With r2SCAN+rVV10, we obtain for MoNb₂Se₈W (Pmm2, orthorhombic) a conventional cell volume (12 atoms) of 256.8 Å³.
With r2SCAN+U+rVV10, we obtain for C6H10CoN2O8 (C2/c) a unit-cell volume (108 atoms) of 988.2 Å³.
Calculations on HgMg₂S₃ (P3m1, trigonal) with LDA yield a volume of the unit cell of 136.6 Å³ and a number of atoms in the cell of 6.
Calculations on TaNbW2 (P2/m) with r²SCAN yield a volume of the unit cell of 67.04 Å³ and a number of formula units Z of 1.